Computed values

According to r2SCAN+rVV10, GdSeCl (Pmmn) has a b-axis hole effective mass of 0.40 mₑ, a hole effective mass along a of 0.78 mₑ and an effective mass of holes in the c direction of 35 mₑ.

At the r2SCAN+rVV10 level, RbPbYO3 (P21/m) shows an energy above the hull (EAH) of 40 meV atom⁻¹, a cohesive energy of 5.23 eV per atom, a density ρ of 6.55 g/cc and a formation energy per atom including spin-orbit coupling of -2.390 eV per atom.

According to rVV10, C2H8N2 (P21/c) (pressure: 2 GPa) has an electron effective mass m* of 0.58 mₑ.

At the r2SCAN+rVV10 level, C6H16N6O6 (P21/c) shows an electron effective mass m* of 6.50 mₑ.

At the r2SCAN level, Ir2Co3Si5 (C2/m) (+0.8% strain applied along the [100] axis) shows a density of states N(E) averaged over approximately E_F ± 0.2 eV of 0.463 states/eV per atom, an E_strained − E_unstrained of 0.341 meV atom⁻¹ and a uniaxial stress σ (positive in tension) of 1.169 GPa.

According to r2SCAN+rVV10, AgMo6Te6 (C2/m) has a ħω_p of 1.39 eV, a Fermi velocity v_F (rms) of 2.50 ×10⁵ m/s, a bulk resistivity × electron mean free path of 69.6 ×10⁻¹⁶ Ω m², a lowest plasma frequency ω_p of 0.69 eV, an ω_p,max of 1.68 eV and a ρ × λ (best axis) of 46.4 ×10⁻¹⁶ Ω m².

At the r2SCAN+rVV10 shifted to the HSE06 gap level, InI2 (Pnna) shows a theoretical energy difference ΔE (absorption onset minus band gap) of 0.52 eV, an E_onset (direct absorption, α = 10/μm) of 3.02 eV, a direct absorption coefficient at 589 nm of 0.00 per μm and a maximum theoretical PV efficiency for a 0.5-micrometer-thick absorber (direct absorption only) of 8.8 %.

According to r2SCAN+rVV10 with HSE06 band edges, the AgCu2PS4 (010) [Pmn21]/HfO2 (111) [P21/c] interface has a VBO (film − the substrate) of 2.36 eV and a CBO (film − the substrate) of -0.82 eV.